Computed values

## BeSnS$_2$ (space group P-4m2)
PET-OMat-S (machine-learned potential) results
lowest ω$_{opt}$(Γ) (< 0 if imaginary): 104.8 cm⁻¹

## LiAlSi (space group F-43m), biaxially strained by -2% in the (110) plane
DFT (LDA) results
lowest ω$_{opt}$(Γ) (< 0 if imaginary): 370.1 cm⁻¹

## VZrC$_2$ (space group P-6m2)
DFT-r2SCAN results
lowest ω$_{opt}$(Γ) (< 0 if imaginary): 269.9 cm⁻¹
phonon-limited basal-plane resistivity at 300 K: 62.09 μΩ·cm
c-axis electron-phonon resistivity at 300 K: 18.31 μΩ·cm
electron-phonon coupling strength λ: 0.373
300 K electron mean free path: 5.315 nm

## InBSbP (space group P3m1)
DFT-PBEsol results
lowest ω$_{opt}$(Γ) (< 0 if imaginary): 27.69 cm⁻¹

## alpha-tin, biaxially strained by +1.5% in the (001) plane
MACE-MPA-0 (machine-learned potential) results
lowest ω$_{opt}$(Γ) (< 0 if imaginary): 153.2 cm⁻¹

## beta1-Cu3Al (space group Fm-3m), +1.6% biaxial strain in the (001) plane
EAM (force field) results
lowest ω$_{opt}$(Γ) (< 0 if imaginary): 194.5 cm⁻¹

## WMoN2 (space group P3m1)
PET-MAD-S 1.6 (machine-learned potential) results
lowest ω$_{opt}$(Γ) (< 0 if imaginary): 82.98 cm⁻¹

## spinel cadmium indate
MACE-MPA-0 (machine-learned potential) results
lowest ω$_{opt}$(Γ) (< 0 if imaginary): 78.85 cm⁻¹

## AgPN2 (space group I-42d)
DFT-PBEsol results
lowest ω$_{opt}$(Γ) (< 0 if imaginary): 95.26 cm⁻¹
average high-frequency dielectric constant: 6.181
direction-averaged n(0): 2.486
optical anisotropy Δn (n$_e$ − n$_o$): -0.068

## In2O3 (space group P-4m2)
SevenNet-l3i5 (machine-learned potential) results
lowest ω$_{opt}$(Γ) (< 0 if imaginary): -103.4 cm⁻¹

## AlB2-type yttrium diboride, -1% uniaxial strain parallel to [11-20]
DFT (LDA) results
lowest ω$_{opt}$(Γ) (< 0 if imaginary): 359.7 cm⁻¹

## WNbGeSi3 (space group P4mm)
PET-OMat-S (machine-learned potential) results
lowest ω$_{opt}$(Γ) (< 0 if imaginary): 130.0 cm⁻¹